Calculated properties

BeHgS2 [I-42d]; r2SCAN+rVV10; rigidity modulus: 34 GPa; modulus of elasticity in tension: 90 GPa
rhombohedral C3S, Al_Si, site 3a at 0 0 0.66, in the growth that favours it most; r2SCAN with HSE06 band edges (remark: further charges may be stable; The perfect crystal gains by a distortion that a defect or a carrier set off in another calculation, so it is probably unstable at 0 K, and these numbers are for the undistorted form); defect formation energy ΔHD,q (q = -1, EF = EV): 1.87 eV
Pd2La3Ge4 [C2/m]; r2SCAN meta-GGA; rigidity modulus: 38.4 GPa; modulus of elasticity in tension: 100 GPa; Poisson's coefficient ν: 0.30; crystal density: 7.28 g/cm^3; bulk modulus B: 82.5 GPa; universal anisotropy index A^U: 0.29
SnSbSe3 [P21/m]; r2SCAN+rVV10; volume: 26.7 Å³ per atom
AuCu3 on H-terminated diamond (111); r2SCAN with HSE06 band edges (remark: this method failed its lab check); φBn: 4.78 eV; φBp: 0.51 eV
Ga4AgCu3Y2 [P-4m2]; r2SCAN meta-GGA; hyperbolic bandwidth: 0.00 eV; average interband ε₂ between 800 and 2500 nm: 29
AlCu2Ti [P63/mmc], Ti_Al^{0}, 32-atom cell, from the pure elements; PET-OMAD-S (machine-learned potential); defect formation energy: 1.61 eV
ordered K0.5Na0.5SbO2 [C2]; r2SCAN meta-GGA; effective electron mass in the b direction: 0.54 m₀; me* (19° from [100]): 0.64 m₀; electron mass 19° off the ab-plane normal: 1.4 m₀
CrMo6Ti [Cmmm]; SevenNet-0 (machine-learned potential); volume: 15.5 Å³ per atom
Ta3Ni2 [I4/mmm]; r2SCAN meta-GGA; volume: 15.1 Å³ per atom
PuZnAcO6 [P312]; r2SCAN meta-GGA; saturation magnetization: 0.086 T
Zn4PS2Br [I-42m]; DD-r2SCANH with spin-orbit coupling; theoretical electronic band gap: 3.24 eV